DFT results

| compound | space group | functional | lowest zone-center optical phonon frequency (negative if imaginary) [cm^-1] |
|---|---|---|---|
| Sn2PtSSe5 | P3m1 | r2SCAN+rVV10 | 20.42 |